First-principles data

Q: What does PET-OMat-S+D3(BJ) (machine-learned potential) give for wurtzite InAs (space group P6$_3$mc)?
A: The unit-cell volume is 114.4 Å³ and the number of formula units Z is 2.

Task: estimate the PET-MAD-S 1.6 (machine-learned potential) result for Al.
Answer: cell volume V (4 atoms) 63.72 Å³ and volume per atom 15.93 Å³

Task: estimate the r2SCAN result for NaCl-type YS.
Answer: unit-cell volume 168.8 Å³ and number of atoms in the cell 8

Q: What does r2SCAN give for SrPt$_2$Zn$_9$ (space group I4$_1$/amd)?
A: The unit cell volume is 780.0 Å³ and the number of atoms in the cell is 48.

Q: What does rVV10 give for HfNBr (space group Pmmn)?
A: The cell volume V is 128.7 Å³, the number of formula units Z is 2 and the volume per atom is 21.46 Å³.

Q: What does PBEsol give for CdHgZn$_6$Se$_8$ (space group Cm)?
A: The unit cell volume is 764.1 Å³ and the number of formula units Z is 2.

Q: What does MS-B86bl give for NbNi$_2$Al (space group P4/mmm)?
A: The volume of the conventional unit cell (4 atoms) is 51.52 Å³ and the volume per atom is 12.88 Å³.

Q: What does MACE-MPA-0 (machine-learned potential) give for Mg$_3$GeO (space group Pm$\bar{3}$m)?
A: The volume of the conventional unit cell (Z = 1) is 77.83 Å³.